DFT results

DFT (PBEsol) predicts that monoclinic Bi4S3O3 (space group Cc, no. 9) has a unit cell volume (Z = 4) of 933.6 Å³ and a volume per atom of 23.34 Å³. r2SCAN+D4 gives orthorhombic Al3GaSb4 (space group Pmm2, no. 25) a volume of the conventional unit cell of 232.0 Å³, a number of atoms in the cell of 8 and a volume per atom of 29.00 Å³. DFT (r2SCAN) gives monoclinic In2W3O12 (indium(III) tungstate) (space group P2/c, no. 13) a unit cell volume of 421.9 Å³ and a number of formula units Z of 2. DFT (r2SCAN) predicts that CsNbO3 (space group Amm2) has a volume of the conventional unit cell of 180.0 Å³, a number of formula units Z of 2 and a volume per atom of 18.00 Å³. r2SCAN+U gives tetragonal FeMnLi2O4 (space group I-4m2, no. 119) a conventional cell volume (16 atoms) of 142.7 Å³ and a volume per atom of 8.920 Å³. HSEsol predicts that tetragonal Cd8Hg15Mg8CaS32 (space group I-4, no. 82) has a conventional cell volume of 3117 Å³ and a number of atoms in the cell of 128. DFT (r2SCAN) gives monoclinic W5V5Si6 (space group Cm, no. 8) a volume of the unit cell of 437.8 Å³ and a number of formula units Z of 2. DFT (r2SCAN) gives Ba2GdRuO6 (space group Fm-3m) a volume of the conventional unit cell (40 atoms) of 595.2 Å³ and a volume per atom of 14.88 Å³. DFT (r2SCAN) predicts that orthorhombic Al2CuY (space group Cmcm, no. 63) has a unit-cell volume of 302.4 Å³ and a number of formula units Z of 4. DFT (r2SCAN) gives NaCl-type protactinium mononitride a unit cell volume (8 atoms) of 121.0 Å³. DFT (PBE) gives orthorhombic MnMoN (space group Fdd2, no. 43) a cell volume of 265.3 Å³ and a number of formula units Z of 8. DFT (PBEsol) gives rhombohedral Bi2Na3Rb2Cs (space group R-3m, no. 166) a volume of the conventional unit cell (hexagonal axes) of 1051 Å³ and a number of formula units Z of 3. r2SCAN+rVV10 gives triclinic SnLa2O5 (space group P-1, no. 2) a cell volume V of 461.4 Å³ and a number of atoms in the cell of 32. DFT-LDA gives rock-salt lithium bromide a unit cell volume of 151.5 Å³ and a number of atoms in the cell of 8. rev-vdW-DF2 gives 3R-tantalum disulphide (space group R3m, no. 160) a unit cell volume (hexagonal axes) of 173.7 Å³ and a number of atoms in the cell of 9. r2SCAN+rVV10 predicts that rhombohedral MoLa6O12 (space group R-3, no. 148) has a cell volume (hexagonal axes, Z = 3) of 903.4 Å³ and a volume per atom of 15.85 Å³.